| Compound | Symmetry | Method | Reflectance at 450 nm [%] | Reflectance at 550 nm [%] | Reflectance at 633 nm [%] | Reflectance at 650 nm [%] |
|---|---|---|---|---|---|---|
| SrPd₂InSi | #129 | DFT (r2SCAN) | 50 | 68 | 73 | 73 |